First-principles data

- Mg2HgTe3 (Imm2), temperature: 300: Boltzmann equation in r²SCAN r2SCAN direction-averaged lattice thermal conductivity κ_L at 300 K 1.8 W m-1 K-1, minimum over directions of the lattice thermal conductivity κ_l at 300 K from r2SCAN Boltzmann transport 1.56 W m-1 K-1, max-to-min anisotropy ratio of the phonon thermal conductivity at 300 K from r²SCAN BTE calculations 1.40, r2SCAN BTE mode-averaged phonon linewidth normalized by frequency at 300 K 2.60 %, fraction of the phonon thermal conductivity carried by interband tunneling at 300 K (r2SCAN BTE) 3.54 %